Computed values

r2SCAN+D3(BJ) run on C₈O₄Se₂ [#58], P = 0.5 GPa finished: maximum first-shell C–neighbour separation r_max = 1.497 angstrom, (V − V0)/V0 = -3.337 %